First-principles data

| formula | space group | functional | remark | result |
|---|---|---|---|---|
| Ag₂CdSiSeS₃ | Cm, #8 | r2SCAN + SOC | The undoped crystal's own electrons and holes change the coefficient by 10 μV/K or more up to 10¹⁸ per cm³ at 900 K, and the second set's often at heavier doping and lower temperature too. Those values hang on the gap, and on giving electrons and holes the same relaxation time. r2SCAN usually makes a gap too narrow. HSE06 gives these bands a gap of 1.85 eV | electrical conductivity per relaxation time σ/τ of the undoped material in its most conductive direction at 900 K 0.0052 ×10¹⁸ per Ω m s; undoped σ/τ along the second-best conducting axis at 900 K 0.0048 ×10¹⁸ per Ω m s; undoped σ/τ along the least conducting axis at 900 K 0.0035 ×10¹⁸ per Ω m s |
| BaBi₄O₆Br₂ | I4/mmm, #139 | r2SCAN + SOC | The undoped crystal's own electrons and holes change the coefficient by 10 μV/K or more up to 10²¹ per cm³ at 300 K, up to 10²¹ at 600 K and up to 10²¹ at 900 K, and the second set's often at heavier doping and lower temperature too. Those values, of which some even have their sign reversed, hang on the overlap, and on giving electrons and holes the same relaxation time. r2SCAN can close a real gap | undoped electrical conductivity over relaxation time at 300 K 23 ×10¹⁸ per Ω m s; undoped electrical conductivity over relaxation time at 600 K 24 ×10¹⁸ per Ω m s; undoped electrical conductivity over relaxation time at 900 K 26 ×10¹⁸ per Ω m s |